DFT results

MgCu5Au6 intermetallic (#71) by r2SCAN -> mean Bader basin volume (Mg) 5.2 Å³, mean Bader basin volume (Cu) 11.3 Å³, mean Bader basin volume (Au) 19.5 Å³
Ba7PtB6O18 (#148), T = 300 K by r2SCAN -> lattice thermal conductivity (a) 1.4 W/(m K), lattice thermal conductivity (b) 1.4 W/(m K), lattice thermal conductivity (c) 1.6 W/(m K)
strontium actinium manganese oxide Sr3AcMn2O8 (#38) by r²SCAN+U -> rms displacement at 298 K (Ac, a) 0.074 Å, rms displacement at 298 K (Ac, b) 0.072 Å, rms displacement at 298 K (Ac, c) 0.057 Å, rms displacement at 298 K (O, a) 0.091 Å, rms displacement at 298 K (O, b) 0.091 Å, rms displacement at 298 K (O, c) 0.080 Å
La3Co2Zn2 intermetallic (#12) by r2SCAN -> shear modulus 16.1 GPa, Young's modulus 43.7 GPa, Poisson ratio 0.36, density 6.56 g/cm³, hydrostatic bulk modulus 51.3 GPa, universal anisotropy index 1.0
palladium bismuth selenide Pd5BiSe2 (#139) by r2SCAN -> density 9.41 g/cm³, energy above competing phases 39 meV/atom, states at Fermi level 0.45 per eV per atom
Li4MnSbO6 (C2) by r²SCAN+U -> electron density of states mass 9.7 m_e, effective density of conduction states at 300 K 7.6e+20 per cm³, distance to the next conduction band of its spin 1.49 eV, hole mass 8.1 m_e, hole density of states mass 7.6 m_e, effective density of valence states at 300 K 5.2e+20 per cm³
ScSbS3 (#11) by r²SCAN+rVV10 -> bulk over shear modulus 1.87, longitudinal sound speed 4.07 km/s, transverse sound speed 2.27 km/s, mean sound speed 2.53 km/s, Debye temperature 264 K, minimum lattice thermal conductivity 0.59 W/(m K)
(H3O)Cr(H5O2)F5·2H2O (#7) by r²SCAN+U+rVV10 -> electron density of states mass 7.0 m_e, effective density of conduction states at 300 K 4.7e+20 per cm³, distance to the next conduction band of its spin 0.00 eV, hole density of states mass 24 m_e, effective density of valence states at 300 K 3e+21 per cm³, distance to the next valence band of its spin 0.00 eV
LaNi4Sn2 (I4/mcm) by r2SCAN -> nearest neighbours (Ni–Ni) 2.49 Å, nearest neighbours (Ni–Sn) 2.56 Å, nearest neighbours (La–Ni) 3.08 Å
cesium cobalt oxide Cs2CoO3 (#64) by r²SCAN+U and HSE06 -> strongest infrared line 597 cm-1, strongest infrared line's intensity 933 km/mol, total infrared intensity 2635 km/mol, highest polar longitudinal frequency 726 cm-1
Cs2AgAs (Cmcm), +4.5% biaxial strain in the (001) plane by PBEsol (remark: doubtful) -> mean electronic relative permittivity 7.337, long-wavelength refractive index (mean over directions) 2.709
K2Mn(SeO4)2·2H2O (#2) by r²SCAN+U -> shear modulus 16.2 GPa, Young's modulus 41.7 GPa, Poisson ratio 0.28, density 3.10 g/cm³, hydrostatic bulk modulus 28.3 GPa, universal anisotropy index 1.4; vs experiment: K2Mn(SeO4)2(H2O)2 (phase not stated): density = 3.07 g/cm³